Computed values

Co2IrO6(101) in P42/mnm, terminated by O over Co, O and O | r2SCAN+U | average surface formation energy 1.71 J m⁻² | mean direction-averaged surface stress (tensile positive) -1.1 N/m
ZnInAsTe(01-18) in R3m, terminated by InAs over ZnTe and, on the other side, terminated by ZnTe over InAs | r2SCAN+rVV10 | average surface formation energy 0.57 J m⁻² | mean direction-averaged surface stress (tensile positive) 0.4 N/m
LaFe2P2(001) in I4/mmm, terminated by La over P and, on the other side, terminated by P over 2 Fe | DFT (r2SCAN) | average surface formation energy 1.35 J m⁻² | mean direction-averaged surface stress (tensile positive) -1.0 N/m
Sr2PdZn3Ga4(001) in P-4m2, terminated by Sr over Ga and, on the other side, terminated by Zn over 2 Ga | DFT (r2SCAN) | average surface formation energy 1.05 J m⁻² | mean direction-averaged surface stress (tensile positive) 0.0 N/m